Computed values

Compound & Space group & Theory & Result \\
\hline
ordered Hf₀.₅Zr₀.₅ & P6̄m2, hexagonal & PBEsol & unit-cell volume 44.04 Å³; number of atoms in the cell 2 \\
Li₂PdCr₂O₈ & P1̄, triclinic & r2SCAN & cell volume (Z = 1) 158.2 Å³ \\
Hf₄GaAlN₂ & P6̄m2, hexagonal & WC & cell volume 123.2 Å³; number of formula units Z 1 \\
SiGe & R-3m & PET-OMat-S (machine-learned potential) & volume of the unit cell (hexagonal axes) 527.9 Å³; number of formula units Z 12 \\
B₂NP & R3m, rhombohedral & PBEsol & unit cell volume (hexagonal axes, 12 atoms) 104.5 Å³ \\
Pd₂InAl & P6₃/mmc, hexagonal & TPSS & unit cell volume 135.4 Å³; number of formula units Z 2 \\
ordered In₀.₂₅Ga₀.₇₅SeI & P1, triclinic & rVV10 & unit-cell volume (12 atoms) 394.0 Å³ \\
SrPd & Cmcm, orthorhombic & vdW-DF2 & unit cell volume (8 atoms) 235.8 Å³; volume per atom 29.47 Å³ \\
ZrNbAlC & P6̄m2, hexagonal & SevenNet-0 (machine-learned potential) & unit cell volume 128.8 Å³; number of formula units Z 2 \\
CdPb₄S₃Se₂ & I4/mmm, tetragonal & HSE06 & volume of the unit cell (Z = 2) 540.1 Å³; volume per atom 27.00 Å³ \\
ordered IrIn₀.₅Ga₀.₅ & P4/mmm, tetragonal & r2SCAN & volume of the conventional unit cell 61.21 Å³; number of atoms in the cell 4 \\
In₂SiO₃ & P1, triclinic & r2SCAN & unit-cell volume (Z = 12) 1179 Å³; volume per atom 16.37 Å³ \\
Zn2CdIn3P3Se3 & Cm & PET-MAD-S 1.6 (machine-learned potential) & cell volume 606.1 Å³; number of formula units Z 2; volume per atom 25.25 Å³ \\
lithium phosphate & P4̄3m, cubic & SCAN+rVV10 & unit cell volume 119.1 Å³; number of formula units Z 1 \\
Tl2ClI & Amm2 & LDA & volume of the unit cell (8 atoms) 257.7 Å³ \\
SmAgO₂ & R3̄m, rhombohedral & r2SCAN & unit cell volume (hexagonal axes) 213.2 Å³; number of formula units Z 3 \\